rhombohedral ZnGe4Se5 in R3m was studied in HSE06, where its computed band gap equals 1.0 eV.